Simulation summary

At the r2SCAN level, AuSnV₆ (space group Amm2, orthorhombic) shows a mean Bader charge (V) of 0.49 e, a mean Bader charge (Au) of -1.75 e and a mean Bader charge (Sn) of -1.16 e. According to r2SCAN+rVV10, In4GaBi3 (space group C2/m) has a mean Bader charge (In) of 0.12 e, a mean Bader charge (Ga) of -0.12 e and a mean Bader charge (Bi) of -0.12 e. According to r2SCAN+rVV10, Ba₈Sb₆Sr (space group R3̄, rhombohedral) has a mean Bader charge (Ba) of 1.25 e, a mean Bader charge (Sr) of 1.41 e and a mean Bader charge (Sb) of -1.91 e. At the r2SCAN+rVV10 level, NaCl-type calcium selenide shows a mean Bader charge (Ca) of 1.50 e and a mean Bader charge (Se) of -1.50 e. According to r2SCAN+rVV10, Au₃Ba₇Sr (space group Cm, monoclinic) has a mean Bader charge (Ba) of 0.65 e, a mean Bader charge (Sr) of 0.77 e and a mean Bader charge (Au) of -1.76 e. According to r2SCAN, TaVW₄ (space group P4/mmm, tetragonal) has a mean Bader charge (Ta) of 0.71 e, a mean Bader charge (V) of 0.80 e and a mean Bader charge (W) of -0.38 e. According to r2SCAN+U, MoO₆PaPu (space group P3̄1c, trigonal) has a mean Bader charge (Pa) of 2.92 e, a mean Bader charge (Pu) of 2.52 e, a mean Bader charge (Mo) of 2.01 e and a mean Bader charge (O) of -1.24 e. According to r2SCAN, TaNb2Mn (space group I4/mmm) has a mean Bader charge (Ta) of 0.22 e, a mean Bader charge (Nb) of 0.24 e and a mean Bader charge (Mn) of -0.70 e.